Computed values

According to rMS-RPBEl, ZrRb2Cl2I4 (C2/m, No. 12) (remark: doubtful: it includes the strain energy of another functional's geometry) has a formation energy per atom of -1.45 eV atom⁻¹.
According to r2SCAN+D3(BJ)-ATM, a sheet of Mo3VSe7Te (Cm) (2 layers) has an electronic DOS in a window of about ±0.2 eV centered on the Fermi energy of 0.447 states/eV per atom.
According to HSE06 + spin-orbit coupling, electrons in PdTa2Se2S4 (C2/m, No. 12) has a maximum PF/τ at 300 K of 5.2 ×10¹⁰ W/(m K² s), a maximum PF/τ at 600 K of 9.6 ×10¹⁰ W/(m K² s) and a maximum PF/τ at 900 K of 13 ×10¹⁰ W/(m K² s).
At the PBEsol level, BaMgOPo (P63mc) shows a frequency of the lowest Γ-point optical mode (negative values denote imaginary frequencies) of 38.28 cm^-1.
According to r2SCAN+rVV10, Ba6Te3SeS2 (C2/m) (at 300 K) has a percentage ratio of third-order to harmonic forces under classical thermal sampling of 20, a percentage share of four-phonon interactions in the scattering of heat-conducting phonons of 8 and a coherence contribution to lattice thermal conductivity in percent of 6.
According to MS-PBEl, SrMn2Sb2 (I4/mmm) (at 0.5 GPa) has a highest spin moment of any atom of 4.013 μ_B.
According to r2SCAN, Mg3Ag2Ga4 (C2/m) has an elastic constant C46 of -13.2 GPa.
According to r2SCAN with HSE06's shift, Se49Ge25Ga20As6 glass (remark: a learned potential made the glass; this method failed a lab check: Tauc gap, between like materials) has a calculated Tauc optical gap of 1.09 eV.
According to r2SCAN, CuErS2 (Pnma, No. 62) has a K_0 of 81 GPa.
According to PBEsol, a neutral Pd antisite on the P site (Pd_P) in PdPt4CrP (P4/mmm, No. 123) (28-atom cell, chemical potentials of the pure elements) has an E_form of 2.97 eV.
At the HSE06 level, C7H7NO (P21/c) shows a calculated minimum direct band gap of 3.89 eV and a calculated band-gap energy (incl. SOC) of 3.86 eV.
According to r2SCAN, TaCrGaO6 (P42nm, No. 102) has an energy above the convex hull of 62 meV/atom, an atomisation energy per atom of 5.94 eV atom⁻¹, a volumetric mass density of 7.10 g/cm^3 and a formation energy with SOC of -2.457 eV atom⁻¹.